Simulation summary

tetragonal YIrAl$_{4}$Si$_{2}$ (yttrium iridium aluminum silicide) (P4/mmm, tetragonal); r²SCAN; unit-cell volume (8 atoms) 141.3 Å³
monoclinic WMoN$_{2}$ (tungsten molybdenum nitride) (Cc, monoclinic); PET-OMat-S (machine-learned potential); unit-cell volume 327.1 Å³; number of formula units Z 8
Ca3Th3F16 (P321); r2SCAN+rVV10; conventional cell volume (Z = 1) 294.1 Å³
rhombohedral In$_{3}$Te$_{4}$ (indium telluride) (R$\bar{3}$m, rhombohedral); rVV10; unit cell volume (hexagonal axes, 21 atoms) 681.0 Å³
tetragonal Ge3 Nb2 Si5 W2 (P4mm, tetragonal); SevenNet-l3i5 (machine-learned potential); unit cell volume 176.5 Å³; number of formula units Z 1
rhombohedral Y$_{3}$ScO$_{6}$ (yttrium scandium oxide) (R3, rhombohedral); PBEsol; unit cell volume (hexagonal axes, Z = 3) 438.9 Å³
tetragonal intermetallic Mg$_{2}$YCo$_{2}$ (I4/mmm, tetragonal); AM05; unit cell volume 176.4 Å³; number of formula units Z 2; volume per atom 17.64 Å³
orthorhombic SrMgSi (strontium magnesium silicide) (Pnma, orthorhombic); PBEsol; unit cell volume (Z = 4) 295.7 Å³; volume per atom 24.64 Å³